When Tl2PtF5 [Immm] is calculated with r²SCAN, the E_form is -1.7 eV per atom.
When CaSrGe₂O₆ [No. 123] (superlattice with 1/1 periodicity) is calculated with GGA-PBEsol, the m_e* is 0.17 m_0.
When Al₅InN₄P₂ [No. 146] is calculated with GGA-PBEsol, the hole effective mass (harmonic mean over directions) is 0.739 m_0, the shear modulus (VRH average) is 48.20 GPa, the Young's modulus (Voigt–Reuss–Hill average) is 126.4 GPa, the second-order elastic constant C11 is 217.3 GPa and the second-order elastic constant C12 is 90.00 GPa.
When CuCl(110) [F-43m] on top of HfO₂(010) [Pbca] is calculated with r2SCAN+rVV10, the work of separation is 1.04 J/m2, the shortest interatomic distance across the interface is 1.84 Å and the interface dipole potential step ΔV is 0.499 eV.
When the (301) surface of Ru4Ir5 [I4/mmm] is calculated with r²SCAN, the E_surf is 2.6 J/m2.
When Al₉Ni₃Dy [No. 155] is calculated with r²SCAN, the R(450 nm) is 55 %, the R(550 nm) is 51 %, the R(633 nm) is 49 % and the R(650 nm) is 50 %.
We ran r²SCAN on PdCaSr [No. 14] and found that its real part of the dielectric constant at a wavelength of 633 nm is -7.0 and its imaginary part of the dielectric constant at a wavelength of 633 nm is 7.8.
We ran r²SCAN on Ir₂Ba₂As₂N [No. 2] and found that its ρλ along the worst axis is 82.9 ×10⁻¹⁶ Ω m².
When Ba2Sr3InAl5 [P-6m2] is calculated with r²SCAN, the K_0 is 31 GPa.
When CdZnSeS [R3m] is calculated with r²SCAN, the most intense Raman peak is 162 cm⁻¹, the area percentage of the strongest Raman peak is 75, the absolute Raman efficiency of the dominant peak is 500 ×10⁻⁹ per cm per sr, the Raman scattering efficiency dS/dΩ summed over all modes is 670 ×10⁻⁹ per cm per sr and the orientationally averaged clamped-ion permittivity is 6.12.
When the XPS Ti 2p signal of AlCr₂TiC₂ [No. 194] (reference: titanium, in space group 194) is calculated with r²SCAN, the binding energy relative to the Fermi level is 454.14 eV, the core-level ΔE_b is 0.34 eV, the initial-state contribution to the binding energy shift is -0.15 eV and the core-hole screening contribution to the binding energy shift is 0.48 eV.
We ran r2SCAN+rVV10 on LuMg(100) [Pm-3m] on top of MoGe₂(101) [Pnma] and found that its work of separation is 3.61 J/m2, its shortest interatomic distance across the interface is 2.54 Å and its junction contact potential is -1.46 eV.
We ran LAK on CsOs2O6 [Fd-3m] and found that its E_form is -1.5 eV per atom.
We ran r²SCAN on CuPd₄W [No. 47] and found that its plasma energy ħω_p is 5.23 eV, its rms electron group velocity at E_F is 5.42 ×10⁵ m/s, its ρ_0 × λ is 10.3 ×10⁻¹⁶ Ω m², its minimum plasma frequency is 4.12 eV, its maximum plasma energy ħω_p is 6.61 eV and its figure of merit ρλ along the optimal transport axis is 6.80 ×10⁻¹⁶ Ω m².
We ran r2SCAN with HSE06 band edges on a La self-interstitial in orthorhombic perovskite TmLaO₃ (remark: further charges may be stable; 4f levels left out) and found that its trap level E_t − E_v (-3/-1) is 5.65 eV and its trap depth E_c − E_t (-3/-1) is 0.80 eV.
When a (0 1 0)-oriented Al₄BaS₇ surface [No. 31] (BaS₃-terminated, with 2 Al beneath, from the bulk band edges) is calculated with HSE, the E_vac − E_VBM is 6.8 eV.
We ran r²SCAN on Pd₆Sc₂B [No. 123] and found that its computed band gap is 0.0 eV.
When Cd₁₇Ag₂₂S₈ [No. 115] is calculated with r2SCAN+rVV10, the atomic volume is 20 Å³ per atom.
We ran r²SCAN on ScZrPt2 [Cmcm] and found that its first-neighbor distance r(Zr–Pt) is 2.71 Å and its first-neighbor distance r(Sc–Pt) is 2.75 Å.
We ran r2SCAN+rVV10 on Cs₂SeCl₆ [No. 225] (remark: without LO-TO splitting) and found that its top zone-centre optical mode is 278 cm⁻¹.
When AgYSr₂Se₄ [No. 10] is calculated with r2SCAN+rVV10, the average volume of silver atoms by Bader partitioning is 20.9 Å3, the average volume of strontium atoms by Bader partitioning is 18.9 Å3, the average volume of yttrium atoms by Bader partitioning is 15.5 Å3 and the average volume of selenium atoms by Bader partitioning is 35.2 Å3.
When Tl3In(AsO4)2 [C2/m] is calculated with r²SCAN, the Bader partial charge averaged over Tl sites is 0.79 e, the Bader partial charge averaged over In sites is 2.09 e, the Bader partial charge averaged over As sites is 2.79 e and the Bader partial charge averaged over O sites is -1.25 e.
We ran r²SCAN on SrPd3Si2 [P6/mmm] and found that its imaginary part of the dielectric constant due to interband transitions at 0.5 eV is 63, its imaginary part of the dielectric constant due to interband transitions at 0.75 eV is 41, its imaginary part of the dielectric constant due to interband transitions at 1 eV is 25, its imaginary part of the dielectric constant due to interband transitions at 1.25 eV is 14, its imaginary part of the dielectric constant due to interband transitions at 1.5 eV is 13 and its imaginary part of the dielectric constant due to interband transitions at 2 eV is 11.
We ran r²SCAN on a (0 1 0)-oriented LaAsS₃ surface [No. 33] (S-terminated, with 2 S beneath) and found that its E_surf is 0.5 J/m2.
We ran r2SCAN+rVV10 with HSE06 band edges on KPrS₂(10-14) [R-3m] deposited on SrS(100) [Fm-3m] (remark: 4f levels left out) and found that its valence band discontinuity ΔE_v (positive if higher in KPrS₂) is 0.0408 eV and its conduction band discontinuity ΔE_c (positive if higher in KPrS₂) is -0.300 eV.
We ran r²SCAN on InPd₄Ba₂Sb₃ [No. 115] and found that its L* (CIELAB colour) is 75, its a* (CIELAB colour) is 4, its CIELAB b* is 28 and its chroma C* is 28.
We ran r2SCAN+rVV10 on Rb2CeBr4Cl2 [C2/m] and found that its n-type DOS effective mass is 39 m_0, its N_c at 300 K is 6e+21 per cm³, its energy of the next conduction band above the lowest one is 0.16 eV, its hole effective mass is 3.1 m_0, its valence band DOS mass is 5.8 m_0 and its effective DOS N_v (T = 300 K) is 3.5e+20 per cm³.
We ran r2SCAN+rVV10 on amorphous titanium aluminum tellurium oxide (Te/(Ti+Al+Te) = 0.3, Al/(Ti+Al+Te) = 0.2) (remark: a learned potential made the glass) and found that its high-frequency relative permittivity (ε_∞) is 4.52 and its static dielectric constant is 21.9.
We ran r²SCAN on Bi2MgTiO6 [P1] and found that its dimensionless Fröhlich coupling strength for electrons is 1.83, its binding energy of the electron polaron is 93 meV, its electron effective mass including polaronic renormalisation is 0.54 m_0 and its average energy of the polar longitudinal-optic modes is 50 meV.
When In2AlN3 [P3m1] (+1% uniaxial strain along [0001]) is calculated with LAK, the m_e* is 0.13 m_0.
We ran r²SCAN on SnGa₂Y₂ [No. 65] and found that its wavelength of the reflectance dip is 500 nm and its reflectance at the local minimum of the reflection spectrum is 46 %.
When Mg3Cu2Zn9 [Immm] is calculated with r²SCAN, the main component V_zz of the EFG tensor at Cu is 2.56 ×10²¹ V/m², the EFG asymmetry (Cu) is 0.35, the Cu NQCC (absolute value) is 13.6 MHz and the max. NQR freq. (Cu) is 6.94 MHz.